DFT results

LDA run on hexagonal Ir3Ru7 in P-6m2 finished: unit cell volume (10 atoms) = 133.6 Å³
WC run on tetragonal InPd5Sb in P4/mmm finished: conventional cell volume = 120.6 Å³, number of formula units Z = 1, volume per atom = 17.22 Å³
r2SCAN run on orthorhombic NdGeSi in Imma finished: cell volume (Z = 4) = 262.2 Å³
r2SCAN run on hexagonal SrHOI in P6_3mc finished: volume of the conventional unit cell = 182.4 Å³, number of formula units Z = 2
PBEsol run on tetragonal ZrSr2O2Te2 in I4/mmm finished: unit cell volume = 311.2 Å³, number of formula units Z = 2, volume per atom = 22.23 Å³
LDA run on CuAuSn in I4/mmm finished: volume of the conventional unit cell = 208.8 Å³, number of formula units Z = 4
PBEsol run on NbInN2 in P4/mmm finished: unit cell volume = 46.81 Å³, number of formula units Z = 1, volume per atom = 11.70 Å³
GAM run on orthorhombic W7Ta in Cmmm finished: cell volume V (Z = 2) = 258.3 Å³
r2SCAN+rVV10 run on hexagonal BN (boron nitride) in P-6m2 finished: cell volume (Z = 2) = 35.11 Å³
r2SCAN+rVV10 run on CsNiCl3-type FeRbBr3 finished: volume of the conventional unit cell = 291.1 Å³, number of formula units Z = 2, volume per atom = 29.11 Å³
MACE-MPA-0 (machine-learned potential) run on rhombohedral Ni2PtSi4 in R-3m finished: unit cell volume (hexagonal axes) = 292.5 Å³, number of atoms in the cell = 21, volume per atom = 13.93 Å³
r2SCAN run on 2H-gallium(III) arsenide finished: unit cell volume (Z = 2) = 91.00 Å³
PBEsol run on triclinic Sn3As2SeS5 in P1 finished: unit cell volume (11 atoms) = 274.4 Å³, volume per atom = 24.94 Å³
MACE-MPA-0 (machine-learned potential) run on hexagonal Ni3W in P6_3/mmc finished: unit-cell volume (8 atoms) = 95.55 Å³
HSEsol run on Ca5Cd in C2/m (remark: doubtful: it relaxed to a cell whose proportions differ from the given one's by over 8%) finished: cell volume V = 453.5 Å³, number of formula units Z = 2
r2SCAN run on monoclinic Cd5S3Se2 in Cm finished: unit cell volume = 534.1 Å³, number of formula units Z = 2
PBE run on trigonal ZrBr2 (zirconium(II) bromide) in P-3m1 finished: volume of the unit cell (Z = 1) = 86.16 Å³, volume per atom = 28.72 Å³
r2SCAN run on orthorhombic PbCa in Cmcm finished: unit cell volume (Z = 4) = 254.3 Å³
rVV10 run on monoclinic C4H9PO4S in Pc finished: volume of the unit cell = 410.0 Å³, number of atoms in the cell = 38
r2SCAN+rVV10 run on Mg3TeO6 in R-3 finished: volume of the conventional unit cell (hexagonal axes, 60 atoms) = 655.8 Å³
PET-MAD-S 1.6+D3(BJ) (machine-learned potential) run on Na2HF in P4/mmm finished: unit-cell volume (Z = 1) = 48.84 Å³
PET-OMat-S (machine-learned potential) run on HfRu2Ti in P4/mmm finished: unit-cell volume (4 atoms) = 63.58 Å³, volume per atom = 15.90 Å³
r2SCAN+rVV10 run on triclinic SeF in P1 finished: volume of the unit cell (Z = 4) = 163.2 Å³
BEEF-vdW run on Pd3Ag in Cmmm finished: unit cell volume = 130.8 Å³, number of formula units Z = 2